First-principles data

compound, method, volume change per dissolved impurity atom [Å^3]
Ta impurity in Al at T = 600 K, r²SCAN, 1.89